According to HSE06 + spin-orbit coupling, holes in V$_{2}$ZrBaO$_{8}$ [P-3m1] has a Seebeck coefficient α for a doping density of 1e+18/cm³ at 900 K of 784 μV K⁻¹, a Seebeck coefficient α for a doping density of 1e+19/cm³ at 900 K of 586 μV K⁻¹, a Seebeck coefficient α for a doping density of 1e+20/cm³ at 900 K of 389 μV K⁻¹ and a Seebeck coefficient α for a doping density of 1e+21/cm³ at 900 K of 206 μV K⁻¹.